DFT results

- cubic PbBaO3 in #221: r²SCAN cell volume (5 atoms) 79.05 Å³
- In2Sc3Se6 in #12: r2SCAN+rVV10 cell volume 554.2 Å³, number of formula units Z 2
- In2BN3 in #36: PET-OMat-S+D3(BJ) (machine-learned potential) cell volume 274.5 Å³, number of atoms in the cell 24, volume per atom 11.44 Å³
- ZnNi4O8 in #166: PBEsol cell volume (hexagonal axes, Z = 3) 404.6 Å³, volume per atom 10.37 Å³
- CuTa8 in #139: r2SCAN+D3(BJ)-ATM+SOC cell volume (Z = 2) 310.7 Å³, volume per atom 17.26 Å³
- Sn3SiGe4 in P-43m: GFN1-xTB (tight binding) cell volume 213.4 Å³, number of formula units Z 1, volume per atom 26.67 Å³
- Mo2V in #63: r2SCAN+D3(BJ) cell volume 174.7 Å³, number of atoms in the cell 12
- Al2CuNiPt in #8: WC cell volume 143.9 Å³, number of atoms in the cell 10